1. WHf$_{2}$N$_{3}$ [I4/mmm, no. 139]: HISS unit cell volume 132.7 Å³, number of formula units Z 2
2. GaAg$_{2}$PtSc$_{4}$ [R$\bar{3}$m, no. 166]: r2SCAN+rVV10 unit cell volume (hexagonal axes) 450.3 Å³, number of formula units Z 3
3. Hg2SnSiAs4 [Fmm2]: DFT-r2SCAN unit cell volume 842.2 Å³, number of formula units Z 4
4. niningerite (MgS): r2SCAN+rVV10 unit cell volume (Z = 4) 139.8 Å³
5. Bi$_{2}$Ba$_{2}$O$_{2}$S$_{3}$ [C2/m, no. 12]: SevenNet-0 (machine-learned potential) unit cell volume 473.6 Å³, number of atoms in the cell 18
6. TiAl3-type Ni$_{3}$Ta: DFT (LDA) unit cell volume (Z = 2) 92.43 Å³
7. Mg$_{2}$SSe [P$\bar{4}$m2, no. 115]: AM05 unit cell volume 99.82 Å³, number of formula units Z 1, volume per atom 24.95 Å³
8. CoTa$_{4}$P [I422, no. 97]: DFT-PBEsol unit cell volume 181.4 Å³, number of atoms in the cell 12
9. Sn$_{2}$CdPb$_{3}$Te$_{6}$ [Amm2, no. 38]: MACE-MPA-0 (machine-learned potential) unit cell volume (Z = 2) 806.2 Å³, volume per atom 33.59 Å³
10. Na2Cd3GeO6 [C2/m]: DFT-r2SCAN unit cell volume (Z = 2) 285.4 Å³, volume per atom 11.89 Å³
11. AlLiI$_{4}$ [I4$_{1}$md, no. 109]: PBE+D3(BJ) unit cell volume 1745 Å³, number of formula units Z 8
12. Co$_{3}$LaH [R3m, no. 160]: DFT-r2SCAN unit cell volume (hexagonal axes) 225.3 Å³, number of atoms in the cell 15
13. SnSr$_{4}$Te$_{5}$ [I4/mmm, no. 139]: MACE-MPA-0 (machine-learned potential) unit cell volume 739.9 Å³, number of formula units Z 2
14. Al$_{3}$Ga$_{5}$As$_{8}$ [Cm, no. 8]: GFN1-xTB (tight binding) unit cell volume (32 atoms) 739.7 Å³
15. V$_{3}$TaC [Pnma, no. 62]: DFT-r2SCAN unit cell volume 242.4 Å³, number of atoms in the cell 20
16. V$_{2}$Ga$_{4}$O$_{9}$ [P$\bar{3}$c1, no. 165]: r2SCAN+U unit cell volume (Z = 2) 295.8 Å³, volume per atom 9.860 Å³